DFT results

At the LDA level, As in Ge(001) at +1% strain under Sb at Δμ = −0.05 eV shows a γ_surf of 0.431 J/m², a mean surface stress τ of 0.364 N/m, a phase-boundary distance of 0.63 eV and a segregation energy E_seg of -0.546 eV.